Calculated properties

With HSE06, we obtain for a Hf_Ni center in NiSi₂ in Fm3̄m (1/8 substitution) a ΔE_sub of 3.0 eV.
Calculations on a Sb_Si center in Ga₂LaSi₂ in P3̄m1 (1/18 substitution) with vdW-DF3-opt2 (remark: doubtful: it includes the strain energy of another functional's geometry) yield a ΔE_sub of -0.1 eV.
With SevenNet-0 (machine-learned potential), we obtain for a Pb_Ga center (8-fold site) in Ga₄Zr₅ in P6₃/mcm (1/16 substitution) a ΔE_sub of 1.2 eV.
Calculations on Ge substituting for Al in AgAuAl2O4 in P-6m2 (1 in 8) with HSE06 yield a ΔE_sub of 5.1 eV.
With r2SCAN, we obtain for a Ca_Ir center in Ir₃Mo in P6₃/mmc (1/18 substitution) a ΔE_sub of 2.7 eV.
With PBEsol, we obtain for a Mo_Fe center in Co₇Fe in Fm3̄m (1/4 substitution) a ΔE_sub of 0.3 eV.
With MACE-MPA-0 (machine-learned potential), we obtain for a Zn_Fe center in Ga₂Co₃Fe in P4/mmm (1/4 substitution) a ΔE_sub of 0.1 eV.
With r2SCAN, we obtain for a Cd_Zn center in ZnMg₃O₄ in Imm2 (1/4 substitution) a ΔE_sub of 1.3 eV.
With PBEsol, we obtain for a Pd_Rh center in ZnRhScMg in F4̄3m (1/8 substitution) a ΔE_sub of -0.3 eV.
With r2SCAN, we obtain for Mo substituting for W in BaWO4 in C2/c (1 in 4) (remark: doubtful) a ΔE_sub of 0.4 eV.
With r2SCAN+D3(BJ), we obtain for an I_Te center (site 1 of 2) in Pt₄SSe₅Te₂ in P3m1 (1/6 substitution) a ΔE_sub of 0.6 eV.
With optB88-vdW, we obtain for C substituting for N in Ti3Ga2N in P4132 (1 in 4) (remark: doubtful: it includes the strain energy of another functional's geometry) a ΔE_sub of 2.6 eV.
Calculations on In substituting for Si in Y2Cu3Si in Pmm2 (1 in 4) with r2SCAN+SOC yield a ΔE_sub of 0.8 eV.
With r2SCAN, we obtain for a Hg_In center in InSc₂N₃ in P2/m (1/4 substitution) a ΔE_sub of 3.4 eV.
With r2SCAN, we obtain for a Bi_Cd center in wurtz-stannite SnCdCu₂S₄ (1/4 substitution) a ΔE_sub of 2.3 eV.
With MACE-MPA-0+D3(BJ) (machine-learned potential), we obtain for a P_Se center (site 2 of 2) in Hg₄SSe₃ in Pmn2₁ (1/12 substitution) a ΔE_sub of 0.9 eV.
With r2SCAN+SOC, we obtain for substitutional vanadium on the niobium site in NiMoNb₂ in P4/mmm (1/16 substitution) (remark: doubtful: it includes the strain energy of another functional's geometry) a ΔE_sub of -0.2 eV.
Calculations on a Cd_In center (14-fold site) in In₂Cu₂Pd₂TiZr in P4̄m2 (1/8 substitution) with PET-OMat-S (machine-learned potential) yield a ΔE_sub of 0.5 eV.
Calculations on an In_Al center in AlRh₅ in Cmmm (1/6 substitution) with PET-MAD-S 1.6 (machine-learned potential) yield a ΔE_sub of 1.4 eV.
With r2SCAN+SOC, we obtain for an Al_In center in In₃Rh₂Sc₃ in P6̄2m (1/9 substitution) (remark: doubtful: it includes the strain energy of another functional's geometry) a ΔE_sub of 0.1 eV.
Calculations on In substituting for Sn (next to 2 Si and 2 Sn) in Sn4Ge3Si9 in Pm (1 in 8) with HSE06 (remark: doubtful: it includes the strain energy of another functional's geometry) yield a ΔE_sub of 0.6 eV.
Calculations on a Sb_Pb center (site 5 of 5) in Sn₂Pb₅Se₂Te₅ in Cm (1/15 substitution) with HSE06 yield a ΔE_sub of 1.5 eV.
With r2SCAN, we obtain for a Ga_Pb center in beta-PbO₂ in P4₂/mnm (1/8 substitution) a ΔE_sub of -0.4 eV.
Calculations on a Pb_Bi center (site 1 of 2) in RuBi₂CaO₆ in R3 (1/6 substitution) with MACE-MPA-0 (machine-learned potential) yield a ΔE_sub of 0.1 eV.